Computed values

With r²SCAN+rVV10, harmonic, we obtain for Cs2Na2BaSb2 (space group R-3m) (element: Ba) an edge wavenumber ratio ν_high/ν_low for the first gap in the r2SCAN lattice vibration spectrum (1 in the absence of a gap) of 1.36, a r2SCAN zero-point vibrational energy of 16.4 meV/atom, a S_vib(298 K, r2SCAN) of 350.0 J/(mol K), a Ba phonon band center from r2SCAN of 64 cm^-1, a barium mean force constant ⟨F⟩ calculated with r2SCAN of 42 N/m and an RMS displacement of Ba along one axis at 0 K (r2SCAN) of 0.0486 Å.
With r²SCAN+rVV10, harmonic, we obtain for ScOCl (space group P4/nmm) an edge wavenumber ratio ν_high/ν_low for the first gap in the r2SCAN lattice vibration spectrum (1 in the absence of a gap) of 1, a r2SCAN zero-point vibrational energy of 56.1 meV/atom and a S_vib(298 K, r2SCAN) of 71.1 J/(mol K).
With harmonic phonons (r²SCAN, with PBEsol's Born charges), we obtain for cupric fluoride (CuF2) (space group #61) an edge wavenumber ratio ν_high/ν_low for the first gap in the r2SCAN lattice vibration spectrum (1 in the absence of a gap) of 1, a r2SCAN zero-point vibrational energy of 51.3 meV/atom, a S_vib(298 K, r2SCAN) of 72.0 J/(mol K) and a constant-volume heat capacity at 298 K (r2SCAN, harmonic approximation) of 63.0 J/(mol K). Experiment gives CuF2 (P21/c) a heat capacity of 65.55 J/(mol K) (298 K). Experiment gives CuF2 (monoclinic, P21/c) a standard entropy of 77.4 J/(mol K) (298 K).
With r²SCAN, harmonic, we obtain for RuRhSb2 (space group #14) (element: Sb) an edge wavenumber ratio ν_high/ν_low for the first gap in the r2SCAN lattice vibration spectrum (1 in the absence of a gap) of 1, a r2SCAN zero-point vibrational energy of 29.4 meV/atom, a S_vib(298 K, r2SCAN) of 135.6 J/(mol K), a Sb phonon band center from r2SCAN of 154 cm^-1, an antimony mean force constant ⟨F⟩ calculated with r2SCAN of 189 N/m and an RMS displacement of Sb along one axis at 0 K (r2SCAN) of 0.0322 Å.
With r²SCAN+rVV10, harmonic, we obtain for ZrTeSe (space group #156) (at: A) an edge wavenumber ratio ν_high/ν_low for the first gap in the r2SCAN lattice vibration spectrum (1 in the absence of a gap) of 1, a r2SCAN zero-point vibrational energy of 24.1 meV/atom, a S_vib(298 K, r2SCAN) of 117.6 J/(mol K) and a lowest phonon at A (negative if imaginary) by r2SCAN of 24 cm⁻¹.
Calculations on half-Heusler HfIrSb (space group #216) with r²SCAN, harmonic yield an edge wavenumber ratio ν_high/ν_low for the first gap in the r2SCAN lattice vibration spectrum (1 in the absence of a gap) of 1, a r2SCAN zero-point vibrational energy of 26.8 meV/atom and a S_vib(298 K, r2SCAN) of 107.4 J/(mol K).
With r²SCAN, harmonic, we obtain for Th3Ni3Sb4 (space group #220) (element: Sb) an edge wavenumber ratio ν_high/ν_low for the first gap in the r2SCAN lattice vibration spectrum (1 in the absence of a gap) of 1.04, a r2SCAN zero-point vibrational energy of 23.7 meV/atom, a S_vib(298 K, r2SCAN) of 389 J/(mol K), a Sb phonon band center from r2SCAN of 134 cm^-1, an antimony mean force constant ⟨F⟩ calculated with r2SCAN of 137 N/m and an RMS displacement of Sb along one axis at 0 K (r2SCAN) of 0.0338 Å.
Calculations on Cs3LaI4Br2 (space group #81) with r²SCAN+rVV10, harmonic yield an edge wavenumber ratio ν_high/ν_low for the first gap in the r2SCAN lattice vibration spectrum (1 in the absence of a gap) of 1.24, a r2SCAN zero-point vibrational energy of 12.3 meV/atom and a S_vib(298 K, r2SCAN) of 576 J/(mol K).